Computed values

Sr₂FeNbO₆ (#14) was studied in r2SCAN+U, where its rms displacement at 298 K (Nb, a) equals 0.056 Å, its rms displacement at 298 K (Nb, b) equals 0.056 Å, its rms displacement at 298 K (Nb, c) equals 0.056 Å, its rms displacement at 298 K (O, a) equals 0.089 Å, its rms displacement at 298 K (O, b) equals 0.095 Å and its rms displacement at 298 K (O, c) equals 0.090 Å. Within r²SCAN, CoSiN2 (P63/mmc) is found to have a lowest optical phonon at the zone centre (negative if imaginary) of 103.2 cm⁻¹.